Calculated properties

crystal	symmetry	case	theory	remark	magnetic moment [μB per atom]
BaScBi	I4/mmm	-	r2SCAN+rVV10	-	0.31
mullite-type LaMn₂O₅	-	-	r2SCAN+U	-	0.00
BaCoC₂O₆	R3̄m	spins alternating (10-10) planes	r2SCAN+rVV10	-	0.00
TiMn2Ga4	I4/mmm	-	r²SCAN	-	0.71
elpasolite Cs₂LiCeCl₆	-	-	r2SCAN+U	-	0.10
FeGe2SeTe2	C2/m	-	TM	doubtful: the cell's symmetry or starting geometry may have kept it from a lower structure	0.00
CsCuHfS₃	Cmcm	-	r²SCAN	-	0.00
BiThO	P4/nmm	-	r2SCAN+rVV10	-	0.00